formula; space group; method; wavelength (dip in reflectance) [nm]; reflectance (dip in reflectance) [%]
Ti3TaC2N2; R-3m; r2SCAN meta-GGA; 440; 28
ThGeSe; I4/mmm; r2SCAN meta-GGA; 650; 31
YMgAuGa; F-43m; r2SCAN meta-GGA; 670; 55
SrMgSn; P63mc; r2SCAN meta-GGA; 420; 51
Sc3Pt2Ga3; P-62m; r2SCAN meta-GGA; 420; 47
Rh2FeSb; I4/mmm; r2SCAN meta-GGA; 740; 48
NbSe2S; P21/m; r²SCAN+rVV10; 470; 31
Y2Ag3SnS6; C2/m; r2SCAN meta-GGA; 610; 24